Simulation summary

r2SCAN run on CuF6FrIn (space group Imma, #74) finished: total magnetic moment = 0.00 μB/formula unit
r2SCAN run on AuCu4Y (space group F-43m, #216) finished: total magnetic moment = 0.00 μB/formula unit
r2SCAN run on C2MoSi (space group R3m, #160) finished: total magnetic moment = 0.00 μB/formula unit
r2SCAN run on Ag2CuO4Pt (space group P2/m, #10) finished: total magnetic moment = 0.00 μB/formula unit
r2SCAN run on Cu3NiPt2 (space group Pmmm, #47) (remark: another spin order may be lower) finished: total magnetic moment = 1.39 μB/formula unit
PBE run on ErRhSn (space group P-62m, #189) (remark: 4f moments left out) finished: total magnetic moment = 0.00 μB/formula unit
PBEsol run on β-silicon carbide finished: total magnetic moment = 0.00 μB/formula unit
r2SCAN run on scandium(III) telluride (space group P-31c, #163) finished: total magnetic moment = 0.00 μB/formula unit
r2SCAN+rVV10 run on Au2GaSe4Ta2 (space group P3m1, #156) finished: total magnetic moment = 0.00 μB/formula unit
WC run on MnCr3Pt12 (space group Im-3m) (remark: another spin order may be lower) finished: total magnetic moment = 12.24 μB/formula unit
HSE06+D3(BJ) run on uranium nitride chloride (space group P4/nmm, #129) (remark: other calculations of this phase find no net moment) finished: total magnetic moment = 2.00 μB/formula unit
r2SCAN run on O12Sb5Y3 (space group I2_13, #199) finished: total magnetic moment = 0.00 μB/formula unit
PBE run on IrMn3Pd2 (space group P2/m, #10) finished: total magnetic moment = 0.00 μB/formula unit
r2SCAN run on Ga3La2Sn3 (space group Pmmm, #47) finished: total magnetic moment = 0.00 μB/formula unit
mBEEF run on BCFe3Ho (space group P6_3/mmc, #194) (remark: another spin order may be lower) finished: total magnetic moment = 6.91 μB/formula unit
r2SCAN+rVV10 run on B2IN3Sr2 (space group P2_1, #4) finished: total magnetic moment = 0.00 μB/formula unit
r2SCAN+rVV10 run on AgCl4Cs (space group C2/c, #15) finished: total magnetic moment = 0.00 μB/formula unit
LDA run on Al2Fe3Sn (space group P-3m1, #164) (remark: another spin order may be lower) finished: total magnetic moment = 0.98 μB/formula unit
r2SCAN+U run on NbV3O8 (space group Pmma) finished: total magnetic moment = 4.00 μB/formula unit
r2SCAN+rVV10 run on Ba4Bi3KO (space group I4/mcm, #140) finished: total magnetic moment = 0.00 μB/formula unit
r2SCAN run on Co2RbSb2 (space group I4/mmm, #139) finished: total magnetic moment = 0.00 μB/formula unit
HSE06+D3 run on I6Mn2Pb (space group C2/m, #12) (remark: other calculations of this phase find no net moment) finished: total magnetic moment = 10.00 μB/formula unit
r2SCAN+U run on FeO6RuSr (space group P312, #149) finished: total magnetic moment = 0.00 μB/formula unit
MGGAC run on TiMnTe4 (space group P-3m1) finished: total magnetic moment = 3.06 μB/formula unit